Calculated properties

Q: What does PBEsol give for In substituting for Al (site 6 of 9) in Pt₄Cu₂Al₉ in P3m1 (1 of 27 replaced)?
A: The substitution energy is 0.78 eV.

Q: What does r²SCAN+rVV10 with HSE06 band edges give for Mg substituting for Al in SrAl₂Se₄ in Cccm?
A: The number of unpaired electrons in the +1 charge state is 0.00, the number of unpaired electrons in the 0 charge state is 1 and the number of unpaired electrons in the -1 charge state is 0.00.